Computed values

rhombohedral CaAgAu4In2 [R-3m]
functional: DFT (r2SCAN)
intraband plasma frequency: 6.39 eV
root mean square (RMS) electron velocity on the Fermi surface: 9.59 ×10⁵ m/s
product of resistivity and mean free path: 11.9 ×10⁻¹⁶ Ω m²
lowest free-carrier plasma energy: 5.38 eV
max. plasma freq.: 6.84 eV
ρλ product along the best axis: 10.7 ×10⁻¹⁶ Ω m²

orthorhombic La3Au4Si4 [Immm]
functional: DFT (r2SCAN)
intraband plasma frequency: 2.94 eV
root mean square (RMS) electron velocity on the Fermi surface: 4.43 ×10⁵ m/s
product of resistivity and mean free path: 27.7 ×10⁻¹⁶ Ω m²
lowest free-carrier plasma energy: 1.88 eV
max. plasma freq.: 3.42 eV
ρλ product along the best axis: 21.7 ×10⁻¹⁶ Ω m²

tetragonal Hf4MoIn3 [P4/mmm]
functional: DFT (r2SCAN)
intraband plasma frequency: 3.40 eV
root mean square (RMS) electron velocity on the Fermi surface: 3.57 ×10⁵ m/s
product of resistivity and mean free path: 19.1 ×10⁻¹⁶ Ω m²
lowest free-carrier plasma energy: 1.44 eV
max. plasma freq.: 4.03 eV
ρλ product along the best axis: 13.8 ×10⁻¹⁶ Ω m²

Sn2SbSe [P4mm]
functional: r2SCAN+rVV10
intraband plasma frequency: 5.04 eV
root mean square (RMS) electron velocity on the Fermi surface: 10.6 ×10⁵ m/s
product of resistivity and mean free path: 21.6 ×10⁻¹⁶ Ω m²
lowest free-carrier plasma energy: 3.49 eV
max. plasma freq.: 5.66 eV
ρλ product along the best axis: 17.7 ×10⁻¹⁶ Ω m²

orthorhombic Ni5Ag3 [Cmmm]
functional: DFT (r2SCAN)
intraband plasma frequency: 5.60 eV
root mean square (RMS) electron velocity on the Fermi surface: 4.47 ×10⁵ m/s
product of resistivity and mean free path: 9.75 ×10⁻¹⁶ Ω m²
lowest free-carrier plasma energy: 5.41 eV
max. plasma freq.: 5.81 eV
ρλ product along the best axis: 8.71 ×10⁻¹⁶ Ω m²

Sc4HfZr3N8 [R-3m]
functional: DFT (r2SCAN)
intraband plasma frequency: 6.22 eV
root mean square (RMS) electron velocity on the Fermi surface: 8.56 ×10⁵ m/s
product of resistivity and mean free path: 11.3 ×10⁻¹⁶ Ω m²
lowest free-carrier plasma energy: 5.99 eV
max. plasma freq.: 6.34 eV
ρλ product along the best axis: 11.0 ×10⁻¹⁶ Ω m²

hexagonal Zr4GaSnN2 [P-6m2]
functional: DFT (r2SCAN)
intraband plasma frequency: 4.48 eV
root mean square (RMS) electron velocity on the Fermi surface: 5.51 ×10⁵ m/s
product of resistivity and mean free path: 14.4 ×10⁻¹⁶ Ω m²
lowest free-carrier plasma energy: 3.06 eV
max. plasma freq.: 5.04 eV
ρλ product along the best axis: 12.1 ×10⁻¹⁶ Ω m²

rhombohedral SrCaAu4Sn2 [R-3m]
functional: DFT (r2SCAN)
intraband plasma frequency: 4.85 eV
root mean square (RMS) electron velocity on the Fermi surface: 7.63 ×10⁵ m/s
product of resistivity and mean free path: 16.7 ×10⁻¹⁶ Ω m²
lowest free-carrier plasma energy: 4.13 eV
max. plasma freq.: 5.17 eV
ρλ product along the best axis: 14.8 ×10⁻¹⁶ Ω m²

monoclinic Ba2Zn4Ga [P21/m]
functional: DFT (r2SCAN)
intraband plasma frequency: 2.74 eV
root mean square (RMS) electron velocity on the Fermi surface: 3.50 ×10⁵ m/s
product of resistivity and mean free path: 25.1 ×10⁻¹⁶ Ω m²
lowest free-carrier plasma energy: 2.17 eV
max. plasma freq.: 3.02 eV
ρλ product along the best axis: 20.8 ×10⁻¹⁶ Ω m²

monoclinic ScHfPd3 [C2/m]
functional: DFT (r2SCAN)
intraband plasma frequency: 3.52 eV
root mean square (RMS) electron velocity on the Fermi surface: 4.25 ×10⁵ m/s
product of resistivity and mean free path: 18.6 ×10⁻¹⁶ Ω m²
lowest free-carrier plasma energy: 3.09 eV
max. plasma freq.: 4.08 eV
ρλ product along the best axis: 14.9 ×10⁻¹⁶ Ω m²

tetragonal Li4Mg2HgTl [P-4m2]
functional: DFT (r2SCAN)
intraband plasma frequency: 6.11 eV
root mean square (RMS) electron velocity on the Fermi surface: 9.55 ×10⁵ m/s
product of resistivity and mean free path: 12.9 ×10⁻¹⁶ Ω m²
lowest free-carrier plasma energy: 5.65 eV
max. plasma freq.: 6.32 eV
ρλ product along the best axis: 12.0 ×10⁻¹⁶ Ω m²

ScZnSb2 [Cm]
functional: DFT (r2SCAN)
intraband plasma frequency: 5.31 eV
root mean square (RMS) electron velocity on the Fermi surface: 7.73 ×10⁵ m/s
product of resistivity and mean free path: 14.5 ×10⁻¹⁶ Ω m²
lowest free-carrier plasma energy: 3.51 eV
max. plasma freq.: 6.65 eV
ρλ product along the best axis: 9.61 ×10⁻¹⁶ Ω m²